{"formula": "Mn3PdPt2Ni6", "sg": "C2/m", "xc": "DFT-r2SCAN", "net spin moment [μB per atom]": 1.37}
{"formula": "orthorhombic Sr3Ag11", "sg": "Immm", "xc": "DFT-r2SCAN", "net spin moment [μB per atom]": 0.00}
{"formula": "CaLaCuGaO5", "sg": "Cm", "xc": "r2SCAN+U", "net spin moment [μB per atom]": 0.00}
{"formula": "monoclinic MnGeOTe", "sg": "P21/m", "xc": "DFT-r2SCAN", "net spin moment [μB per atom]": 0.00}
{"formula": "SbBr3", "sg": "Pnma", "xc": "HSE06+D3", "net spin moment [μB per atom]": 0.00}
{"formula": "orthorhombic Fe3Co5", "sg": "Cmmm", "xc": "DFT-r2SCAN", "net spin moment [μB per atom]": 2.28}
{"formula": "perfluoropentacene (C22F14)", "sg": "P21/c", "xc": "r2SCAN+D4", "net spin moment [μB per atom]": 0.00}
{"formula": "monoclinic KTi2Br6", "sg": "C2/m", "xc": "r2SCAN+U+rVV10", "net spin moment [μB per atom]": 0.33}
{"formula": "cubic Ra3WO6", "sg": "Fm-3m", "xc": "DFT-r2SCAN", "net spin moment [μB per atom]": 0.00}
{"formula": "perovskite SmCrO3", "xc": "revPBE", "remark": "in its own antiferromagnetic order; 4f moments left out", "net spin moment [μB per atom]": 0.00}
{"formula": "orthorhombic NiRh2", "sg": "Pmmm", "xc": "DFT-r2SCAN", "net spin moment [μB per atom]": 0.00}
{"formula": "rhombohedral FeCN2", "sg": "R-3m", "case": "same cell size and shape as MnCN2", "xc": "AM05", "net spin moment [μB per atom]": 0.00}